Within r2SCAN+rVV10, antifluorite potassium telluride is found to have an average K vibrational frequency ω_av of 104 cm⁻¹ and an average Te vibrational frequency ω_av of 70 cm⁻¹.
Within DFT-r2SCAN, monoclinic AgVOF₄ [P2₁/c, #14] is found to have an average Ag vibrational frequency ω_av of 76 cm⁻¹, an average V vibrational frequency ω_av of 390 cm⁻¹, an average O vibrational frequency ω_av of 425 cm⁻¹ and an average F vibrational frequency ω_av of 304 cm⁻¹.
Within DFT-r2SCAN, half-Heusler YNiBi [F-43m] is found to have an average Y vibrational frequency ω_av of 152 cm⁻¹, an average Ni vibrational frequency ω_av of 150 cm⁻¹ and an average Bi vibrational frequency ω_av of 98 cm⁻¹.
monoclinic NaFe(SeO₄)₂ [C2/m, #12] was studied in r2SCAN+U, where its average Na vibrational frequency ω_av equals 153 cm⁻¹, its average Fe vibrational frequency ω_av equals 240 cm⁻¹, its average Se vibrational frequency ω_av equals 336 cm⁻¹ and its average O vibrational frequency ω_av equals 449 cm⁻¹.
Within r2SCAN+rVV10, monoclinic Zn(O₂)F₂ [P2/c, #13] is found to have an average Zn vibrational frequency ω_av of 183 cm⁻¹, an average O vibrational frequency ω_av of 340 cm⁻¹ and an average F vibrational frequency ω_av of 304 cm⁻¹.
Within r2SCAN+rVV10, MnPS3 [C2/m] is found to have an average Mn vibrational frequency ω_av of 132 cm⁻¹, an average P vibrational frequency ω_av of 413 cm⁻¹ and an average S vibrational frequency ω_av of 250 cm⁻¹.
Within DFT-r2SCAN, monoclinic Sr₂TiIrO₆ [C2/m, #12] is found to have an average Sr vibrational frequency ω_av of 123 cm⁻¹, an average Ti vibrational frequency ω_av of 284 cm⁻¹, an average Ir vibrational frequency ω_av of 202 cm⁻¹ and an average O vibrational frequency ω_av of 400 cm⁻¹.
tetragonal Sm₄Si₂O₇S₃ [I4₁/amd, #141] was studied in DFT-r2SCAN, where its average Sm vibrational frequency ω_av equals 126 cm⁻¹, its average Si vibrational frequency ω_av equals 586 cm⁻¹, its average O vibrational frequency ω_av equals 492 cm⁻¹ and its average S vibrational frequency ω_av equals 223 cm⁻¹.
CaZrRuO6 [P-31c] was studied in DFT-r2SCAN, where its average phonon frequency equals 338 cm⁻¹, its Debye temperature from the first moment of the phonon density of states equals 649 K, its width of the widest forbidden frequency range between phonon bands equals 13 cm⁻¹, its zero-point energy correction equals 62.9 meV per atom and its specific heat capacity at constant volume c_V (T = 298 K) equals 0.534 J g⁻¹ K⁻¹.
RuSeS [P213] was studied in DFT-r2SCAN, where its average Ru vibrational frequency ω_av equals 212 cm⁻¹, its average Se vibrational frequency ω_av equals 215 cm⁻¹ and its average S vibrational frequency ω_av equals 331 cm⁻¹.
LaIrIn5 [P4/mmm] was studied in DFT-r2SCAN, where its average La vibrational frequency ω_av equals 118 cm⁻¹, its average Ir vibrational frequency ω_av equals 105 cm⁻¹ and its average In vibrational frequency ω_av equals 106 cm⁻¹.
Within DFT-r2SCAN, orthorhombic ZnCrTiS₄ [Imma, #74] is found to have an average Zn vibrational frequency ω_av of 149 cm⁻¹, an average Cr vibrational frequency ω_av of 221 cm⁻¹, an average Ti vibrational frequency ω_av of 207 cm⁻¹ and an average S vibrational frequency ω_av of 268 cm⁻¹.
monoclinic RbZn(HSeO₃)₂Br [P2/c, #13] was studied in DFT-r2SCAN, where its average Rb vibrational frequency ω_av equals 76 cm⁻¹, its average Zn vibrational frequency ω_av equals 164 cm⁻¹, its average H vibrational frequency ω_av equals 1619 cm⁻¹, its average Se vibrational frequency ω_av equals 243 cm⁻¹, its average Br vibrational frequency ω_av equals 90 cm⁻¹ and its average O vibrational frequency ω_av equals 424 cm⁻¹.
rhombohedral Sr₃SF₃ [R3̄, #148] was studied in DFT-r2SCAN, where its average Sr vibrational frequency ω_av equals 127 cm⁻¹, its average S vibrational frequency ω_av equals 211 cm⁻¹ and its average F vibrational frequency ω_av equals 223 cm⁻¹.
Within DFT-r2SCAN, rhombohedral Li₅NCl₂ [R3̄m, #166] is found to have an average Li vibrational frequency ω_av of 353 cm⁻¹, an average N vibrational frequency ω_av of 407 cm⁻¹ and an average Cl vibrational frequency ω_av of 148 cm⁻¹.
Within r2SCAN+U, Mg2CoV2O8 [Cmce] is found to have an average Mg vibrational frequency ω_av of 316 cm⁻¹, an average Co vibrational frequency ω_av of 200 cm⁻¹, an average V vibrational frequency ω_av of 416 cm⁻¹ and an average O vibrational frequency ω_av of 454 cm⁻¹.
monoclinic potassium thiobenzoate [C2/c, #15] was studied in r2SCAN+rVV10, where its average K vibrational frequency ω_av equals 118 cm⁻¹, its average H vibrational frequency ω_av equals 1651 cm⁻¹, its average C vibrational frequency ω_av equals 840 cm⁻¹, its average O vibrational frequency ω_av equals 487 cm⁻¹ and its average S vibrational frequency ω_av equals 233 cm⁻¹.
tetragonal La₈O₈Te₃Se [P4/mmm, #123] was studied in DFT-r2SCAN, where its average La vibrational frequency ω_av equals 133 cm⁻¹, its average O vibrational frequency ω_av equals 368 cm⁻¹, its average Te vibrational frequency ω_av equals 83 cm⁻¹ and its average Se vibrational frequency ω_av equals 88 cm⁻¹.
1T-SnSeS was studied in r2SCAN+rVV10, where its average Sn vibrational frequency ω_av equals 134 cm⁻¹, its average Se vibrational frequency ω_av equals 150 cm⁻¹ and its average S vibrational frequency ω_av equals 234 cm⁻¹.
FeCr2O4 [I41/amd] was studied in r2SCAN+U, where its average Fe vibrational frequency ω_av equals 188 cm⁻¹, its average Cr vibrational frequency ω_av equals 327 cm⁻¹ and its average O vibrational frequency ω_av equals 481 cm⁻¹.
Within DFT-r2SCAN, NaEuCu2F8 [I422] is found to have an average Na vibrational frequency ω_av of 180 cm⁻¹, an average Eu vibrational frequency ω_av of 145 cm⁻¹, an average Cu vibrational frequency ω_av of 216 cm⁻¹ and an average F vibrational frequency ω_av of 287 cm⁻¹.
Within r2SCAN+rVV10, rhombohedral NH₄(HF)₃F [R3c, #161] is found to have an average N vibrational frequency ω_av of 641 cm⁻¹, an average H vibrational frequency ω_av of 1679 cm⁻¹ and an average F vibrational frequency ω_av of 227 cm⁻¹.
Cs2Pb2O3 [I213] was studied in r2SCAN+rVV10, where its average Cs vibrational frequency ω_av equals 71 cm⁻¹, its average Pb vibrational frequency ω_av equals 102 cm⁻¹ and its average O vibrational frequency ω_av equals 293 cm⁻¹.
Within DFT-r2SCAN, orthorhombic CsSc(SeO₃)₂ [Pnma, #62] is found to have an average Cs vibrational frequency ω_av of 58 cm⁻¹, an average Sc vibrational frequency ω_av of 272 cm⁻¹, an average Se vibrational frequency ω_av of 255 cm⁻¹ and an average O vibrational frequency ω_av of 411 cm⁻¹.